First-principles data

According to r2SCAN meta-GGA, LaV2Ge2 (I4/mmm) has an E_f of -0.6 eV per atom. At the TPSS level, Ge2HfSiO8 (Pmmm) (remark: doubtful: it includes the strain energy of another functional's geometry) shows an E_f of -2.3 eV per atom. At the r2SCAN meta-GGA level, hilgardite-1A (Ca2B5O9Cl·H2O) (P1) shows an E_f of -2.6 eV per atom. According to DFT (PBEsol), RbAg3Br6 (Cmmm) has an E_f of -0.7 eV per atom. According to r2SCAN meta-GGA, La3Ag2Al4 (C2/m) has an E_f of -0.4 eV per atom. At the r2SCAN meta-GGA level, CaCoGe2O6 (C2/c) shows an E_f of -2.0 eV per atom. According to r2SCAN meta-GGA, ordered Ba0.5Ca0.5F2 (P4/mmm) has an E_f of -4.2 eV per atom. At the HSE06 hybrid DFT level, NbMoO4 (P-42_1m) shows an E_f of -2.3 eV per atom.